1. Zn(OH)2·H2O in Cc, (10-1) surface: DFT (r2SCAN) (remark: may be polar) surface energy 0.60 J/m²